Calculated properties

Q: What does DFT (r2SCAN) give for K$_{2}$SbF$_{5}$ [P2$_{1}$/c, #14]?
A: The m$_{e}$* is 1.70 mₑ.

Q: What does DFT (LDA) give for Mg$_{4}$ZnO$_{5}$ [I4/m, #87]?
A: The average volume per atom is 9.2 Å³/atom.

Q: What does r2SCAN+rVV10 give for Cs$_{2}$MnZrS$_{4}$ [Fddd, #70]?
A: The average volume per atom is 32.8 Å³/atom.

Q: What does r2SCAN+rVV10 give for KAg2YCl6 [R3]?
A: The electric field gradient (EFG) V$_{zz}$ at potassium nuclei is 0.78 ×10²¹ V/m², the EFG asymmetry (K) is 0.00, the size of the K NMR quadrupolar coupling C$_{Q}$ is 1.14 MHz, the position of the highest-frequency peak in the potassium NQR spectrum is 0.569 MHz, the electric field gradient (EFG) V$_{zz}$ at yttrium nuclei is -0.22 ×10²¹ V/m² and the EFG asymmetry (Y) is 0.00.

Task: estimate the DFT (r2SCAN) result for Bi$_{3}$(TeO$_{6}$)(BO$_{3}$) [P6$_{3}$, #173].
Answer: theoretical VBM–CBM gap 3.33 eV

Q: What does DFT (r2SCAN) give for a substitutional niobium impurity at the titanium site in Zr$_{3}$TiO$_{8}$ [P$\bar{4}$3m, #215] (on 1 of 4 sublattice sites) (remark: doubtful: the run may have ended in a false, metastable or unconverged electronic or spin state)?
A: The largest on-site spin moment is 0.494 μB.

Task: estimate the PBEsol0 result for Hf$_{2}$Zr$_{2}$SSe$_{7}$ [P3m1, #156] (+3% biaxial strain in (0001), no Poisson relaxation).
Answer: theoretical direct gap E$_{g}$,dir 2.446 eV

Task: estimate the DFT (r2SCAN) result for y-Y$_{2}$Si$_{2}$O$_{7}$.
Answer: axial strain ε$_{a}$ (%) at a volume strain of 1% 0.38, relative change in lattice constant b (%) for a volume expansion of 1% 0.26 and percentage lattice strain Δc/c at 1% volume dilatation 0.31

Task: estimate the r2SCAN+U result for MgCoSn2V3(PO4)6 [P1].
Answer: electron effective mass m$_{e}$* at 14° from c 37 mₑ

Q: What does r2SCAN+rVV10 give for K$_{2}$TiSnCl$_{8}$ [P2/m, #10]?
A: The electric field gradient (EFG) V$_{zz}$ at potassium nuclei is -1.75 ×10²¹ V/m², the EFG asymmetry (K) is 0.23, the size of the K NMR quadrupolar coupling C$_{Q}$ is 2.56 MHz, the position of the highest-frequency peak in the potassium NQR spectrum is 1.29 MHz, the electric field gradient (EFG) V$_{zz}$ at titanium nuclei is 0.55 ×10²¹ V/m² and the EFG asymmetry (Ti) is 0.40.

Task: estimate the DFT (r2SCAN) result for Mn3Ir4Al [Pmmm].
Answer: bulk resistivity times mean free path along the axis where the product is largest 824 ×10⁻¹⁶ Ω m²

Q: What does Stillinger-Weber (force field) give for HgZn$_{2}$Se$_{3}$ [C2, #5]?
A: The incompressibility is 108 GPa.

Task: estimate the DFT (r2SCAN) result for ScCuAl$_{2}$ [Cmcm, #63].
Answer: interband ε$_{2}$ at 3 eV 15 and interband ε$_{2}$ at 5 eV 12

Task: estimate the hybrid DFT (HSE06) result for RbCuTeBr$_{6}$ [C2, #5].
Answer: theoretical direct band gap 2.38 eV, theoretical band gap in the presence of spin-orbit coupling 2.04 eV and theoretical minimum vertical band gap in the presence of SOC 2.10 eV

Task: estimate the DFT (r2SCAN) result for BiCuGe$_{2}$S$_{6}$ [C2/c, #15].
Answer: number of electrons in occupied 6s states per Bi atom 2.0, VBM-referenced center of mass of the occupied Bi 6s partial DOS -10.64 eV, number of electrons in occupied 6p states per Bi atom 2.1, number of electrons in occupied 3d states per Cu atom 9.7, VBM-referenced center of mass of the occupied Cu 3d partial DOS -1.44 eV and number of electrons in occupied 4s states per Ge atom 1.2

Q: What does DFT (r2SCAN) give for Ti$_{2}$ZrNi$_{4}$Sb$_{4}$ [I$\bar{4}$2m, #121] (+4.5% [100]/[001] shear strain)?
A: The lowest Γ-point phonon frequency excluding acoustic modes (imaginary reported as negative) is 103.2 1/cm.

Q: What does r2SCANh give for BaPbHf$_{2}$O$_{6}$ [Amm2, #38]?
A: The theoretical largest energy gap near the Fermi level is 4.986 eV and the theoretical HOMO-LUMO gap is 4.986 eV.

Q: What does r2SCAN+rVV10 give for Zr$_{4}$SiTe$_{5}$ [C2/m, #12]?
A: The mean imaginary dielectric constant ε₂ due to interband transitions at wavelengths of 800 to 2500 nm is 14.

Task: estimate the DFT (LDA) result for orthorhombic Cu$_{2}$GeSe$_{3}$ (010) (film thickness 5.8 Å) (remark: doubtful: it includes the strain energy of another functional's geometry).
Answer: E$_{surf}$ 0.47 J m-2

Task: estimate the r2SCAN+rVV10 result for Ag2BaSnSe4(010) [I222]/KYS2(0001) [R-3m].
Answer: separation work 0.24 J m-2, minimum atom–atom distance between film and substrate 3.32 angstrom and interface dipole Δ 2.03 eV

Task: estimate the hybrid DFT (HSE06) result for BiO$_{2}$ (100) [C2/c, #15] (terminated by half a layer of Bi, with O beneath, from the bulk band edges).
Answer: E$_{vac}$ − E$_{VBM}$ 6.23 eV

Q: What does DFT (r2SCAN) give for Ba$_{6}$Gd$_{2}$W$_{3}$O$_{18}$ [R$\bar{3}$m, #166]?
A: The valence band edge splitting ΔE$_{v}$ between spin channels is 0.14 eV and the energy separation between the spin-up and spin-down conduction band minima is 0.02 eV.

Task: estimate the r2SCAN+U result for InNpSnCl6 [P-31c].
Answer: enthalpy of formation -1.62 eV/atom

Q: What does the study of adsorption in HSE06+D4 (starting from r2SCAN's structures) give for the (101) surface of CuBi2As [P4/mmm] (remark: on one of two sides that nearly tie)?
A: The HSE06-D4 E$_{ad}$ of H is 0.29 eV.

Q: What does DFT (r2SCAN) give for Ba3In2Si3 [Cmcm]?
A: The shear modulus μ is 21.9 GPa, the modulus of elasticity is 53.9 GPa, the Poisson ratio is 0.23, the calculated density is 4.98 g/cm³, the hydrostatic bulk modulus is 32.7 GPa and the A$_{U}$ is 0.80.

Q: What does DFT (r2SCAN) give for double perovskite Sr$_{2}$AlSbO$_{6}$ (remark: has imaginary modes)?
A: The high-frequency relative permittivity is 3.64, the refractive index n is 1.91, the birefringence Δn is 0.000, the below-gap reflectance is 0.098, the high-frequency polarizability α$_{∞}$ is 13.1 Å³ per formula unit and the max. polar LO freq. is 792 1/cm.

Task: estimate the hybrid DFT (HSE06) result for F on O's site next to interstitial H in HfZrO4 [Pc] (an ordered alloy).
Answer: charge-state transition level (+2/0) referenced to the VBM 3.81 eV, charge-state transition level (+2/0) under the CBM 1.78 eV, charge-state transition level (0/-2) referenced to the VBM 5.06 eV and charge-state transition level (0/-2) under the CBM 0.52 eV

Q: What does DFT (r2SCAN) give for AgIn$_{2}$AsSe$_{2}$ [I$\bar{4}$m2, #119]?
A: The average volume per atom is 28.2 Å³/atom.

Task: estimate the DFT (r2SCAN) result for SrMgPd$_{2}$In$_{4}$ [Amm2, #38].
Answer: incompressibility 67 GPa

Q: What does DFT (r2SCAN) give for DyCo2Si2 [I4/mmm]?
A: The unscreened free-carrier plasma energy ħω_p is 4.09 eV, the lowest principal unscreened plasma frequency is 3.46 eV, the energy of the lowest-lying plasmon is 17.42 eV, the Q$_{LSP}$ (−ε′/ε″) at 633 nm is 0.19, the percentage of solar radiation absorbed by an opaque slab is 45 % and the visible transmittance T$_{vis}$ at a film thickness of 10 nm is 39 %.

Task: estimate the DFT (r2SCAN) result for Hf$_{6}$PdC$_{4}$ [Cmcm, #63].
Answer: DOS(E$_{F}$) 0.27 per eV per atom

Q: What does DFT (r2SCAN) give for Sr2CoScAsO3 [P4/nmm]?
A: The dω_max/dP is 4.7 cm-1/GPa, the Grüneisen parameter γ$_{i}$ of the highest-wavenumber mode is 0.70, the min. Grüneisen γ (modes ≥ 50 cm-1) is 0.29 and the B$_{0}$ is 99 GPa.